[spin-polarised G0W0@HSE06] Ni3HgO4 in P63/mmc: energy of the lowest unoccupied d state relative to the CBM (G0W0 on HSE06) = 3.66 eV